At the r²SCAN level, orthorhombic Sc₂Ge (#62) shows a Sc 3d orbital occupancy per atom of 1.9, an occupied Sc 3d band center relative to the Fermi level of -1.69 eV, a Ge 4s orbital occupancy per atom of 1.4, an occupied Ge 4s band center relative to the Fermi level of -8.89 eV, a Ge 4p orbital occupancy per atom of 3.4 and an occupied Ge 4p band center relative to the Fermi level of -2.74 eV.
According to r²SCAN, triclinic KLuP₂S₆ (#2) has a S 3p orbital occupancy per atom of 4.6 and a band center ε_3p − E_VBM of occupied S states of -2.13 eV.
According to r²SCAN, monoclinic Ti₂Cr₄Al₃C₃ (#15) has a C 2p orbital occupancy per atom of 3.2 and an occupied C 2p band center relative to the Fermi level of -4.55 eV.
At the r²SCAN level, cubic Cr₄RhPd (#216) shows a Cr 3d orbital occupancy per atom of 5.0, an occupied Cr 3d band center relative to the Fermi level of -2.35 eV, a Rh 4d orbital occupancy per atom of 8.3, an occupied Rh 4d band center relative to the Fermi level of -2.53 eV, a Pd 4d orbital occupancy per atom of 9.2 and an occupied Pd 4d band center relative to the Fermi level of -3.31 eV.
At the r²SCAN level, NbRu2Au (P4/mmm) shows a Nb 4d orbital occupancy per atom of 4.1, an occupied Nb 4d band center relative to the Fermi level of -3.13 eV, a Ru 4d orbital occupancy per atom of 7.3, an occupied Ru 4d band center relative to the Fermi level of -2.55 eV, an Au 5d orbital occupancy per atom of 9.4 and an occupied Au 5d band center relative to the Fermi level of -5.88 eV.
According to r²SCAN+rVV10, rhombohedral Tl₈NpSe₆ (#148) has a Se 4p orbital occupancy per atom of 4.4 and a band center ε_4p − E_VBM of occupied Se states of -2.01 eV.
At the r²SCAN level, BiMg2InO6 (R3) shows a Bi 6s orbital occupancy per atom of 1.0, a band center ε_6s − E_VBM of occupied Bi states of -8.31 eV, a Bi 6p orbital occupancy per atom of 1.1, a band center ε_6p − E_VBM of occupied Bi states of -3.57 eV, an In 5s orbital occupancy per atom of 0.6 and a band center ε_5s − E_VBM of occupied In states of -4.52 eV.
At the r²SCAN level, hexagonal LaMg₆Zn₄ (#187) shows a La 5d orbital occupancy per atom of 3.1, an occupied La 5d band center relative to the Fermi level of -1.40 eV, a La 4f orbital occupancy per atom of 0.1, an occupied La 4f band center relative to the Fermi level of -1.03 eV, a Zn 3d orbital occupancy per atom of 10 and an occupied Zn 3d band center relative to the Fermi level of -7.51 eV.
At the r²SCAN level, LuGaF6 (Fm-3m) shows a Lu 5d orbital occupancy per atom of 0.9, a band center ε_5d − E_VBM of occupied Lu states of -2.52 eV, a Lu 4f orbital occupancy per atom of 14, a band center ε_4f − E_VBM of occupied Lu states of -0.29 eV, a Ga 4s orbital occupancy per atom of 0.4 and a band center ε_4s − E_VBM of occupied Ga states of -5.69 eV.
At the r²SCAN level, SrAg6P2 (P4/mmm) shows an Ag 4d orbital occupancy per atom of 9.9, an occupied Ag 4d band center relative to the Fermi level of -4.75 eV, a P 3p orbital occupancy per atom of 4.1 and an occupied P 3p band center relative to the Fermi level of -3.61 eV.
At the r²SCAN level, La2Si3 (P-1) shows a La 5d orbital occupancy per atom of 2.2, an occupied La 5d band center relative to the Fermi level of -2.31 eV, a La 4f orbital occupancy per atom of 0.2, an occupied La 4f band center relative to the Fermi level of -1.55 eV, a Si 3p orbital occupancy per atom of 2.8 and an occupied Si 3p band center relative to the Fermi level of -2.68 eV.
According to r²SCAN, CuZn6Ga (P4/mmm) has a Cu 3d orbital occupancy per atom of 9.8, an occupied Cu 3d band center relative to the Fermi level of -3.50 eV, a Zn 3d orbital occupancy per atom of 10, an occupied Zn 3d band center relative to the Fermi level of -7.96 eV, a Ga 4s orbital occupancy per atom of 1.7 and an occupied Ga 4s band center relative to the Fermi level of -6.63 eV.
According to r²SCAN+U, monoclinic TlPuVO₆ (#5) has a Pu 5f orbital occupancy per atom of 4.8, a band center ε_5f − E_VBM of occupied Pu states of -1.90 eV, a V 3d orbital occupancy per atom of 2.9, a band center ε_3d − E_VBM of occupied V states of -3.13 eV, an O 2p orbital occupancy per atom of 4.5 and a band center ε_2p − E_VBM of occupied O states of -2.47 eV.
At the r²SCAN level, cubic Ba₂RhPaO₆ (#225) shows a Ba 5p orbital occupancy per atom of 5.9, a band center ε_5p − E_VBM of occupied Ba states of -12.29 eV, a Rh 4d orbital occupancy per atom of 7.2, a band center ε_4d − E_VBM of occupied Rh states of -2.27 eV, a Pa 6d orbital occupancy per atom of 1.7 and a band center ε_6d − E_VBM of occupied Pa states of -4.26 eV.
According to r²SCAN+U, YUCl6 (R-3) has an Y 4d orbital occupancy per atom of 1.5, a U 6d orbital occupancy per atom of 1.6, a U 5f orbital occupancy per atom of 3.2, a band center ε_5f − E_VBM of occupied U states of -0.07 eV, a Cl 3p orbital occupancy per atom of 5.4 and a band center ε_3p − E_VBM of occupied Cl states of -3.94 eV.
At the r²SCAN level, tetragonal HfNbMn (#107) shows a Hf 5d orbital occupancy per atom of 3.1, an occupied Hf 5d band center relative to the Fermi level of -1.94 eV, a Nb 4d orbital occupancy per atom of 4.3, an occupied Nb 4d band center relative to the Fermi level of -2.03 eV, a Mn 3d orbital occupancy per atom of 5.9 and an occupied Mn 3d band center relative to the Fermi level of -1.50 eV.
At the r²SCAN level, Yb2Ru3RhSi4 (P-4m2) shows an Yb 5d orbital occupancy per atom of 1.9, an occupied Yb 5d band center relative to the Fermi level of -3.86 eV, an Yb 4f orbital occupancy per atom of 13.6, an occupied Yb 4f band center relative to the Fermi level of -0.65 eV, a Ru 4d orbital occupancy per atom of 7.5 and an occupied Ru 4d band center relative to the Fermi level of -2.48 eV.
At the r²SCAN level, orthorhombic AmTaO₂N (#40) shows an O 2p orbital occupancy per atom of 4.9, an occupied O 2p band center relative to the Fermi level of -5.77 eV, a N 2p orbital occupancy per atom of 4.0 and an occupied N 2p band center relative to the Fermi level of -4.36 eV.
At the r²SCAN level, monoclinic Ca₄AgGa (#15) shows an Ag 4d orbital occupancy per atom of 9.9, an occupied Ag 4d band center relative to the Fermi level of -5.18 eV, a Ga 4s orbital occupancy per atom of 1.7, an occupied Ga 4s band center relative to the Fermi level of -5.80 eV, a Ga 4p orbital occupancy per atom of 3.7 and an occupied Ga 4p band center relative to the Fermi level of -1.12 eV.
At the r²SCAN level, tetragonal LaScTiIr₂ (#119) shows a La 5d orbital occupancy per atom of 2.1, an occupied La 5d band center relative to the Fermi level of -2.60 eV, a La 4f orbital occupancy per atom of 0.2, an occupied La 4f band center relative to the Fermi level of -2.24 eV, a Sc 3d orbital occupancy per atom of 1.9 and an occupied Sc 3d band center relative to the Fermi level of -2.45 eV.
At the r²SCAN level, tetragonal BaYTl₂ (#123) shows a Ba 5p orbital occupancy per atom of 5.9, an occupied Ba 5p band center relative to the Fermi level of -14.46 eV, an Y 4d orbital occupancy per atom of 1.9, an occupied Y 4d band center relative to the Fermi level of -2.14 eV, a Tl 6s orbital occupancy per atom of 1.5 and an occupied Tl 6s band center relative to the Fermi level of -6.65 eV.
At the r²SCAN level, Sr3InAlSn2 (Imm2) shows an In 5s orbital occupancy per atom of 1.2, an occupied In 5s band center relative to the Fermi level of -6.11 eV, an In 5p orbital occupancy per atom of 2.6, an occupied In 5p band center relative to the Fermi level of -2.39 eV, an Al 3p orbital occupancy per atom of 2.6 and an occupied Al 3p band center relative to the Fermi level of -2.57 eV.
At the r²SCAN level, orthorhombic Cr₆NiIr₅ (#71) shows a Cr 3d orbital occupancy per atom of 5.0, an occupied Cr 3d band center relative to the Fermi level of -2.04 eV, a Ni 3d orbital occupancy per atom of 8.8, an occupied Ni 3d band center relative to the Fermi level of -1.99 eV, an Ir 5d orbital occupancy per atom of 7.9 and an occupied Ir 5d band center relative to the Fermi level of -3.28 eV.
According to r²SCAN, rhombohedral Sc₄Pd₂CuZn (#166) has a Zn 3d orbital occupancy per atom of 9.9 and an occupied Zn 3d band center relative to the Fermi level of -7.32 eV.
At the r²SCAN level, cubic Zr₆Rh₇Ga₁₆ (#225) shows a Ga 4p orbital occupancy per atom of 2.1 and an occupied Ga 4p band center relative to the Fermi level of -3.61 eV.
At the r²SCAN level, B33 TiNi (#63) shows a Ti 3d orbital occupancy per atom of 2.9, an occupied Ti 3d band center relative to the Fermi level of -2.11 eV, a Ni 3d orbital occupancy per atom of 8.8 and an occupied Ni 3d band center relative to the Fermi level of -2.62 eV.
According to r²SCAN, Y4Cu2AuZn (R-3m) has an Y 4d orbital occupancy per atom of 2.3, an occupied Y 4d band center relative to the Fermi level of -2.05 eV, a Cu 3d orbital occupancy per atom of 9.7, an occupied Cu 3d band center relative to the Fermi level of -3.06 eV, an Au 5d orbital occupancy per atom of 9.5 and an occupied Au 5d band center relative to the Fermi level of -5.32 eV.
At the r²SCAN+U level, trigonal TlHgPuCl₆ (#163) shows a Tl 6s orbital occupancy per atom of 2.0, a band center ε_6s − E_VBM of occupied Tl states of -3.61 eV, a Tl 6p orbital occupancy per atom of 0.6, a Hg 5d orbital occupancy per atom of 10, a band center ε_5d − E_VBM of occupied Hg states of -6.18 eV and a Pu 6d orbital occupancy per atom of 1.7.
At the r²SCAN level, trigonal Lu₂O₂S (#164) shows a S 3p orbital occupancy per atom of 4.8 and a band center ε_3p − E_VBM of occupied S states of -1.85 eV.
At the r²SCAN level, C15 LaOs₂ shows a La 5d orbital occupancy per atom of 2.3, an occupied La 5d band center relative to the Fermi level of -2.70 eV, a La 4f orbital occupancy per atom of 0.3, an occupied La 4f band center relative to the Fermi level of -1.58 eV, an Os 5d orbital occupancy per atom of 6.9 and an occupied Os 5d band center relative to the Fermi level of -2.45 eV.
According to r²SCAN, hexagonal Hf₆Sn₂P (#189) has a P 3p orbital occupancy per atom of 3.6 and an occupied P 3p band center relative to the Fermi level of -4.89 eV.
According to r²SCAN, rhombohedral Sc₄Zn₃In (#166) has a Sc 3d orbital occupancy per atom of 2.1, an occupied Sc 3d band center relative to the Fermi level of -1.59 eV, a Zn 3d orbital occupancy per atom of 9.9, an occupied Zn 3d band center relative to the Fermi level of -7.28 eV, an In 5s orbital occupancy per atom of 1.3 and an occupied In 5s band center relative to the Fermi level of -6.12 eV.